DFT results

r2SCAN+rVV10 shifted to the HSE06 gap run on KSmTe2 [#166] (remark: 4f levels left out) finished: calculated absorption onset energy minus bandgap = 0.91 eV, direct absorption edge (α = 10 μm⁻¹) = 2.88 eV, direct-transition absorption coefficient α(589 nm) = 0.00 per μm, maximum theoretical PV efficiency for a 0.5-micrometer-thick absorber (direct absorption only) = 4.6 %
r2SCAN+rVV10 shifted to the HSE06 gap run on K2YbMgAs2 [#115] finished: calculated absorption onset energy minus bandgap = 0.27 eV, direct absorption edge (α = 10 μm⁻¹) = 1.75 eV, direct-transition absorption coefficient α(589 nm) = 14 per μm, maximum theoretical PV efficiency for a 0.5-micrometer-thick absorber (direct absorption only) = 27.4 %
r2SCAN shifted to the HSE06 gap run on K2RaIrO4 [#119] finished: calculated absorption onset energy minus bandgap = 0.07 eV, direct absorption edge (α = 10 μm⁻¹) = 2.91 eV, direct-transition absorption coefficient α(589 nm) = 0.00 per μm, maximum theoretical PV efficiency for a 0.5-micrometer-thick absorber (direct absorption only) = 11.3 %
r2SCAN+rVV10 shifted to the HSE06 gap run on Rb2K2OCl2 [#139] finished: calculated absorption onset energy minus bandgap = 0.46 eV, direct absorption edge (α = 10 μm⁻¹) = 5.94 eV, direct-transition absorption coefficient α(589 nm) = 0.00 per μm, maximum theoretical PV efficiency for a 0.5-micrometer-thick absorber (direct absorption only) = 11.7 %
r2SCAN shifted to the HSE06 gap run on AgOs(PO4)2 [#12] finished: calculated absorption onset energy minus bandgap = 0.01 eV, direct absorption edge (α = 10 μm⁻¹) = 1.64 eV, maximum theoretical PV efficiency for a 0.5-micrometer-thick absorber (direct absorption only) = 29.9 %
r2SCAN+rVV10 shifted to the HSE06 gap run on C10H8ClN3O2 [#2] finished: calculated absorption onset energy minus bandgap = 0.06 eV, direct absorption edge (α = 10 μm⁻¹) = 2.66 eV, direct-transition absorption coefficient α(589 nm) = 0.00 per μm, maximum theoretical PV efficiency for a 0.5-micrometer-thick absorber (direct absorption only) = 9.2 %
r2SCAN+rVV10 shifted to the HSE06 gap run on PuBrCl3 [#63] finished: calculated absorption onset energy minus bandgap = 0.33 eV, direct absorption edge (α = 10 μm⁻¹) = 2.35 eV, direct-transition absorption coefficient α(589 nm) = 0.00 per μm, maximum theoretical PV efficiency for a 0.5-micrometer-thick absorber (direct absorption only) = 15.1 %
r2SCAN shifted to the HSE06 gap run on TmLuCu2O2Se2 [#99] (remark: 4f levels left out) finished: calculated absorption onset energy minus bandgap = 0.05 eV, direct absorption edge (α = 10 μm⁻¹) = 3.52 eV, direct-transition absorption coefficient α(589 nm) = 0.00 per μm, maximum theoretical PV efficiency for a 0.5-micrometer-thick absorber (direct absorption only) = 15.1 %
r2SCAN+U shifted to the HSE06 gap run on NiGaO3 [#2] finished: calculated absorption onset energy minus bandgap = 0.04 eV, direct absorption edge (α = 10 μm⁻¹) = 2.45 eV, direct-transition absorption coefficient α(589 nm) = 0.00 per μm, maximum theoretical PV efficiency for a 0.5-micrometer-thick absorber (direct absorption only) = 18.2 %
r2SCAN+rVV10 shifted to the HSE06 gap run on Li2PtI6 [#148] finished: calculated absorption onset energy minus bandgap = 0.33 eV, direct absorption edge (α = 10 μm⁻¹) = 2.17 eV, direct-transition absorption coefficient α(589 nm) = 3.2 per μm, maximum theoretical PV efficiency for a 0.5-micrometer-thick absorber (direct absorption only) = 16.8 %
r2SCAN+rVV10 shifted to the HSE06 gap run on PbPtCl6 [#166] finished: calculated absorption onset energy minus bandgap = 0.23 eV, direct absorption edge (α = 10 μm⁻¹) = 3.42 eV, direct-transition absorption coefficient α(589 nm) = 0.00 per μm, maximum theoretical PV efficiency for a 0.5-micrometer-thick absorber (direct absorption only) = 6.9 %
r2SCAN+rVV10 shifted to the HSE06 gap run on CsKZrSe3 [#15] finished: calculated absorption onset energy minus bandgap = 0.16 eV, direct absorption edge (α = 10 μm⁻¹) = 2.89 eV, direct-transition absorption coefficient α(589 nm) = 0.00 per μm, maximum theoretical PV efficiency for a 0.5-micrometer-thick absorber (direct absorption only) = 10.5 %
r2SCAN+U shifted to the HSE06 gap run on NiSb2O6 [P321] finished: calculated absorption onset energy minus bandgap = 0.73 eV, direct absorption edge (α = 10 μm⁻¹) = 4.33 eV, direct-transition absorption coefficient α(589 nm) = 0.12 per μm, maximum theoretical PV efficiency for a 0.5-micrometer-thick absorber (direct absorption only) = 10.1 %
r2SCAN shifted to the HSE06 gap run on AgCuP2S6 [#15] finished: calculated absorption onset energy minus bandgap = 0.05 eV, direct absorption edge (α = 10 μm⁻¹) = 2.97 eV, direct-transition absorption coefficient α(589 nm) = 0.00 per μm, maximum theoretical PV efficiency for a 0.5-micrometer-thick absorber (direct absorption only) = 8.5 %
r2SCAN+rVV10 shifted to the HSE06 gap run on CdIn2Se3S [#1] finished: calculated absorption onset energy minus bandgap = 0.04 eV, direct absorption edge (α = 10 μm⁻¹) = 3.08 eV, direct-transition absorption coefficient α(589 nm) = 2.0 per μm, maximum theoretical PV efficiency for a 0.5-micrometer-thick absorber (direct absorption only) = 21.5 %
r2SCAN+rVV10 shifted to the HSE06 gap run on AsS5F [P1] finished: calculated absorption onset energy minus bandgap = 0.62 eV, direct absorption edge (α = 10 μm⁻¹) = 3.07 eV, direct-transition absorption coefficient α(589 nm) = 0.00 per μm, maximum theoretical PV efficiency for a 0.5-micrometer-thick absorber (direct absorption only) = 10.5 %
r2SCAN+rVV10 shifted to the HSE06 gap run on Rb2CuAuBr6 [#139] finished: calculated absorption onset energy minus bandgap = 0.07 eV, direct absorption edge (α = 10 μm⁻¹) = 0.82 eV, direct-transition absorption coefficient α(589 nm) = 31 per μm, maximum theoretical PV efficiency for a 0.5-micrometer-thick absorber (direct absorption only) = 21.9 %
r2SCAN+rVV10 shifted to the HSE06 gap run on Li2BaSnSe4 [#121] finished: calculated absorption onset energy minus bandgap = 0.75 eV, direct absorption edge (α = 10 μm⁻¹) = 3.55 eV, direct-transition absorption coefficient α(589 nm) = 0.00 per μm, maximum theoretical PV efficiency for a 0.5-micrometer-thick absorber (direct absorption only) = 2.1 %
r2SCAN+U shifted to the HSE06 gap run on Rb2Co2PaO6 [#8] finished: calculated absorption onset energy minus bandgap = 0.61 eV, direct absorption edge (α = 10 μm⁻¹) = 3.33 eV, direct-transition absorption coefficient α(589 nm) = 0.00 per μm, maximum theoretical PV efficiency for a 0.5-micrometer-thick absorber (direct absorption only) = 4.6 %
r2SCAN+rVV10 shifted to the HSE06 gap run on Rb3NaTe2 [Ibam] finished: calculated absorption onset energy minus bandgap = 0.10 eV, direct absorption edge (α = 10 μm⁻¹) = 3.63 eV, direct-transition absorption coefficient α(589 nm) = 0.00 per μm, maximum theoretical PV efficiency for a 0.5-micrometer-thick absorber (direct absorption only) = 7.4 %
r2SCAN shifted to the HSE06 gap run on Ra3IrO6 [#12] finished: calculated absorption onset energy minus bandgap = 0.34 eV, direct absorption edge (α = 10 μm⁻¹) = 2.40 eV, direct-transition absorption coefficient α(589 nm) = 0.45 per μm, maximum theoretical PV efficiency for a 0.5-micrometer-thick absorber (direct absorption only) = 16.0 %
r2SCAN shifted to the HSE06 gap run on CuNbO3 [#12] finished: calculated absorption onset energy minus bandgap = 0.04 eV, direct-transition absorption coefficient α(589 nm) = 0.00 per μm, maximum theoretical PV efficiency for a 0.5-micrometer-thick absorber (direct absorption only) = 14.9 %
r2SCAN shifted to the HSE06 gap run on Y3CrSe6 [#58] finished: calculated absorption onset energy minus bandgap = 0.56 eV, direct absorption edge (α = 10 μm⁻¹) = 2.19 eV, direct-transition absorption coefficient α(589 nm) = 8.7 per μm, maximum theoretical PV efficiency for a 0.5-micrometer-thick absorber (direct absorption only) = 17.4 %
r2SCAN+rVV10 shifted to the HSE06 gap run on SrCa2Te3 [Immm] finished: calculated absorption onset energy minus bandgap = 0.97 eV, direct absorption edge (α = 10 μm⁻¹) = 3.45 eV, direct-transition absorption coefficient α(589 nm) = 0.00 per μm, maximum theoretical PV efficiency for a 0.5-micrometer-thick absorber (direct absorption only) = 1.5 %